crystal  symmetry  method  remark  result  experiment
Cs2BaPu2O7  I4/mmm  r2SCAN+U  -  energy above the convex hull 0.0 meV atom⁻¹; mass per unit volume 7.38 g/cm^3  -
triclinic SrZnFeP₂O₈  P1̄  r2SCAN+U  -  energy above the convex hull 9 meV atom⁻¹; mass per unit volume 4.25 g/cm^3  -
tetragonal HgSr₄F₁₀  I4/m  r2SCAN  -  energy above the convex hull 6 meV atom⁻¹; cohesion energy 4.80 eV per atom; mass per unit volume 5.20 g/cm^3; DFT+SOC formation energy -3.705 eV per atom  -
Rb3KU2Te6  C2/m  r2SCAN+rVV10  -  energy above the convex hull 17 meV atom⁻¹; cohesion energy 3.74 eV per atom; mass per unit volume 5.35 g/cm^3  -
Nd3AgSiS7  P63  r2SCAN  4f levels left out  energy above the convex hull 0.0 meV atom⁻¹; mass per unit volume 4.95 g/cm^3  -
cubic VNpBa₂O₆  Fm3̄m  r2SCAN  -  energy above the convex hull 49 meV atom⁻¹; cohesion energy 6.20 eV per atom; mass per unit volume 7.54 g/cm^3  -
terbium gallium garnet (Ga₅Tb₃O₁₂)  -  r2SCAN  4f levels left out  energy above the convex hull 0.0 meV atom⁻¹; mass per unit volume 7.26 g/cm^3  density = 7.13 g/cm³ (garnet, single crystal)
monoclinic C₁₆H₃₂N₂O₉  C2  r2SCAN+rVV10  -  energy above the convex hull 165 meV atom⁻¹; cohesion energy 4.37 eV per atom; mass per unit volume 1.59 g/cm^3  -
orthorhombic TaClF₈  Pcca  r2SCAN+rVV10  -  energy above the convex hull 0.0 meV atom⁻¹; cohesion energy 4.07 eV per atom; mass per unit volume 4.25 g/cm^3; DFT+SOC formation energy -2.393 eV per atom  -
HgZnI2  Cmme  r2SCAN+rVV10  -  energy above the convex hull 101 meV atom⁻¹; cohesion energy 1.74 eV per atom; mass per unit volume 5.88 g/cm^3; DFT+SOC formation energy -0.370 eV per atom  -
monoclinic VKOF₃  C2/m  r2SCAN+U  -  energy above the convex hull 0.0 meV atom⁻¹; mass per unit volume 3.05 g/cm^3  -
LiSrBO3  P21/c  r2SCAN  -  energy above the convex hull 0.0 meV atom⁻¹; cohesion energy 5.87 eV per atom; mass per unit volume 3.63 g/cm^3  -